Within HSE06, AgBe2AlO4 (space group R-3m) (temperature: 300) is found to have a lattice thermal conductivity along the c axis at 300 K (BTE, HSE06) of 25.93 W/(m·K).